| formula | symmetry | method | ρ(300 K) [g cm⁻³] | static-lattice bulk modulus [GPa] | modulus of hydrostatic compression at a temperature of 0 K [GPa] | modulus of hydrostatic compression at a temperature of 300 K [GPa] | isobaric heat capacity at 300 K [J/(mol K)] | specific heat (300 K) [J/(g K)] | experiment |
|---|---|---|---|---|---|---|---|---|---|
| Mn3Pd5 intermetallic | #65 | DFT-r2SCAN | 9.63 | 148 | 146 | 140 | 197.6 | 0.283 | - |
| Sn3GeTe4 | R3m | r2SCAN+rVV10 | 6.17 | 36 | 36 | 34 | 199.2 | 0.212 | - |
| MgNaBO3 | #15 | DFT-r2SCAN | 2.91 | 94 | 89 | 85 | 104.4 | 0.986 | - |
| spherocobaltite (CoCO3) | - | r2SCAN+U | 4.15 | 128 | 123 | 121 | 78.0 | 0.656 | density 4.13 g/cm³ (given as relative density), bulk modulus 125 GPa, heat capacity 80.1 J/(mol K) (298 K) |
| 4H-Ag | - | DFT-r2SCAN | 10.15 | 103 | 100 | 93 | 25.7 | 0.239 | Ag (Fm-3m): heat capacity 6.01 cal/(mol K); Ag (cubic close-packed, Fm-3m): density 10.5 g/cm³; Ag (fcc, Fm-3m): bulk modulus 100.7 GPa |
| MnTe2O5 | Pbcn | r2SCAN+U | 5.16 | 60 | 58 | 57 | 160.8 | 0.413 | - |
| alpha-V2Zn3O8 | - | DFT-r2SCAN | 4.85 | 130 | 127 | 123 | 250 | 0.585 | density 5000 kg/m³, bulk modulus 120 GPa (298 K, X-ray diffraction) |
| ZnSeO3 | #61 | DFT-r2SCAN | 4.66 | 46 | 44 | 42 | 97.0 | 0.503 | ZnSeO3 (α): density 3.94 g/cm³ |
| lithium niobium oxide Li3NbO4 | #217 | DFT-r2SCAN | 3.89 | 104 | 98 | 94 | 156.0 | 0.878 | - |
| In2Ba4Te2S5 | #127 | r2SCAN+rVV10 | 5.05 | 38 | 38 | 36 | 316 | 0.264 | - |
| LaZnSn | P63/mmc | DFT-r2SCAN | 6.72 | 62 | 61 | 60 | 74.1 | 0.230 | - |
| mackinawite (FeS) | - | r2SCAN+rVV10 | 3.92 | 26 | 25 | 24 | 44.6 | 0.508 | density 4.3 g/cm³ (mackinawite, natural mineral, minor Ni, calculated from X-ray cell); FeS (phase not stated): bulk modulus 73 GPa; FeS (troilite, P-62c): heat capacity 50.5 J/(mol K) (298.15 K) |
| lanthanum rhodium boride LaRh3B2 | #191 | DFT-r2SCAN | 9.41 | 208 | 204 | 199 | 136.2 | 0.291 | - |
| ε-V4Ag2O11 | #12 | DFT-r2SCAN | 4.77 | 75 | 74 | 73 | 328 | 0.552 | - |
| CaF2 | Fm-3m | DFT-r2SCAN | 3.16 | 90 | 86 | 83 | 67.5 | 0.865 | density 3.18 g/cm³ (CaF2 type), bulk modulus 84.1 GPa (fluorite, 298 K, adiabatic, from single-crystal elastic constants, pulse ultrasonic), heat capacity 67.03 J/(mol K) |
| orthorhombic antiperovskite Ba3SiO | - | r2SCAN+rVV10 | 4.93 | 43 | 42 | 41 | 121.0 | 0.266 | - |